Simulation summary

According to rev-vdW-DF2, beta-InSe has a volume of the conventional unit cell (Z = 4) of 240.6 Å³.
At the r2SCAN level, HfTe₃O₈ [Ia3̄, #206] shows a volume of the unit cell (96 atoms) of 1464 Å³.
At the vdW-DF3-opt2 level, Cu shows a cell volume V of 46.72 Å³ and a number of atoms in the cell of 4.
At the r2SCAN level, Cu₃SbS₃ [P2₁2₁2₁, #19] shows a volume of the conventional unit cell (Z = 4) of 535.9 Å³.
According to r2SCAN+rVV10, CdHg₄TeSe₄ [I4̄m2, #119] has a volume of the conventional unit cell of 600.0 Å³ and a number of formula units Z of 2.
At the r2SCAN+rVV10 level, GaO(OH) [R3m] shows a unit cell volume (hexagonal axes) of 104.4 Å³ and a number of atoms in the cell of 12.
According to r2SCAN, RhBiSe [P213] has a cell volume (12 atoms) of 255.2 Å³ and a volume per atom of 21.27 Å³.
According to r2SCAN, Au₆Pd₂Nb [C2/m, #12] has a conventional cell volume (Z = 2) of 304.0 Å³.
At the PBE+D3(BJ) level, InGa2AlSe6 [R3] shows a cell volume V (hexagonal axes) of 671.4 Å³ and a number of formula units Z of 3.
At the r2SCAN level, BeNiTa₄ [I422, #97] shows a unit cell volume of 180.7 Å³ and a number of atoms in the cell of 12.
According to HSE06, AlIn₃PSb₃ [R3m, #160] has a unit cell volume (hexagonal axes, 24 atoms) of 746.6 Å³ and a volume per atom of 31.11 Å³.
At the r2SCAN level, Ga₂InGe₃ [P3m1, #156] shows a volume of the conventional unit cell of 1626 Å³, a number of formula units Z of 12 and a volume per atom of 22.59 Å³.